β-Si3N4 by GGA-PBEsol → unit cell volume 146.5 Å³, number of formula units Z 2